RbVO(P2O7) (space group P21/c), self-trapped hole (STH)
functional: r2SCAN
trapping energy E_trap: 0.81 eV
height of the level above the top of the valence band: 1.98 eV
strain energy of the distorted lattice: 1.17 eV
barrier height for site-to-site hopping: 0.27 eV

Zn3Fe/a-HfO2 interface
functional: r2SCAN
remark: a learned potential made the glass
workfunction of the detached gate metal: 4.091 eV
rigid work of separation: 0.987 J/m2

WFe2B4 (space group Immm)
functional: r2SCAN
calculated E_g: 0.00 eV

CuBr2 (space group C2/m)
functional: r2SCAN+U+rVV10
T_CW: -95 K
experiment: Curie-Weiss temperature = -246 K (monoclinic)

VSi2N4 (space group P63/mmc), double counting: fixed, bands: pbesol, kelvin: 600
functional: PBEsol+DMFT at 600 K with a fixed double counting, paramagnetic
E_g (DMFT, paramagnetic): 0.0 eV
m*/m_band (DMFT): 1.85
Sommerfeld parameter γ per f.u. in dynamical mean-field theory (DMFT): 14.9 mJ/(mol K²)
largest long-time local moment (z component, paramagnetic DMFT): 0.53 μB
largest equal-time local moment along one axis in DMFT: 1.70 μB

monolayer GaS on a Zr(10-10) electrode
functional: r2SCAN+rVV10
remark: the sheet didn't stay whole
unrelaxed W_sep: 6.662 J/m2
interfacial spacing: 1.131 angstrom
contact work function: 3.714 eV
vacuum level shift on adding the 2D layer: 1.510 eV

KTlZn2(BO3)2 (space group P-1)
functional: r2SCAN
shear modulus G: 14 GPa
Young's modulus E: 37 GPa

Nb2MnBe2Al (space group Cmcm)
functional: PBEsol
net spin moment: 0.00 μB/atom

CaC2 (space group R-3m)
functional: r2SCAN
hole effective mass m_h* in the (001) plane: 1.7 m₀
m_h* along c: 0.55 m₀

Ti3SiC (space group Cmcm)
functional: r2SCAN
ρλ along the worst axis: 25.9 ×10⁻¹⁶ Ω m²

FeNiPd4 (space group C2/m)
functional: r2SCAN
slope of ln(magnetic moment) vs. ln(volume): 0.19
incompressibility K: 178 GPa

monolayer WSSe (S side down) on a NbSe2 electrode
functional: r2SCAN+rVV10 with HSE06 band edges
remark: this method failed a lab check: a barrier's change between two contacts, against spectra
electron injection barrier: 1.45 eV
hole injection barrier: 0.479 eV

Rb2CeI6 (space group P21/c)
functional: r2SCAN+rVV10
calculated smallest direct band-gap energy E_g,dir: 1.09 eV
calculated energy gap including spin-orbit interaction: 0.96 eV

FrEuO2 (space group P63/mmc)
functional: HSE06
calculated E_g: 3.02 eV

FePd6Cu5 (space group Cmmm)
functional: r2SCAN
plasma frequency ω_p: 4.89 eV
Fermi-surface rms average of v_F: 6.33 ×10⁵ m/s
product of resistivity and mean free path: 15.6 ×10⁻¹⁶ Ω m²
lowest free-carrier plasma energy: 4.71 eV
ω_p,max: 5.10 eV
ρ_0λ along the best axis: 13.3 ×10⁻¹⁶ Ω m²

LiCoPd2Be2 (space group P4/mmm)
functional: r2SCAN
V/N: 10.9 A^3/atom

SnTe (space group Cmcm)
functional: rev-vdW-DF2
remark: doubtful: it relaxed to a cell whose proportions differ from the given one's by over 8%
N(E) within ~0.2 eV of E_F: 0.254 states/eV per atom
average v_F: 5.458 10⁵ m/s

LaHfSbO6 (space group P312), at 600 K
functional: r2SCAN
50% thermal conductivity accumulation frequency at 100 nm grain size: 66 cm-1
90% thermal conductivity accumulation frequency at 100 nm grain size: 250 cm-1

3C-SiC (space group F-43m), carbon-site oxygen (O_C), at the chemical potential limit most favorable to the defect
functional: r2SCAN with HSE06 band edges
remark: further charges may be stable
defect formation energy with E_F halfway between the VBM and CBM: 1.55 eV

Tm2S3 (space group R-3c), holes
functional: r2SCAN + SOC
maximum power factor per unit relaxation time (PF/τ) at 300 K: 8.7 ×10¹⁰ W/(m K² s)
maximum power factor per unit relaxation time (PF/τ) at 600 K: 27 ×10¹⁰ W/(m K² s)
maximum power factor per unit relaxation time (PF/τ) at 900 K: 38 ×10¹⁰ W/(m K² s)

BiCm3O3 (space group C2/m)
functional: r2SCAN shifted to the HSE06 gap
refractive index n (λ → ∞): 3.43
ε_inf: 11.8
index of refraction n for 589 nm light: 3.68
Δn(λ → ∞): 1.029
birefringence value (Δn) at λ = 589 nm: 0.962

NaSr2IO6 (space group P21/c), conduction-band electrons
functional: HSE06 + SOC
maximum power factor per unit relaxation time (PF/τ) at 300 K: 3.1 ×10¹⁰ W/(m K² s)
maximum power factor per unit relaxation time (PF/τ) at 600 K: 8.3 ×10¹⁰ W/(m K² s)
maximum power factor per unit relaxation time (PF/τ) at 900 K: 15 ×10¹⁰ W/(m K² s)

VPd (space group Pmma)
functional: RPA@r2SCAN
remark: doubtful: it includes the strain energy of another functional's geometry
formation energy from the elements: -0.24 eV atom⁻¹

SrMg3SnN4 (space group Cm)
functional: r2SCAN
shear modulus G: 54.8 GPa
Young's modulus E: 140 GPa
Poisson's ratio: 0.28
theoretical density: 4.38 g/cm^3
incompressibility K: 106 GPa
universal anisotropy index (5G_V/G_R + K_V/K_R − 6): 0.60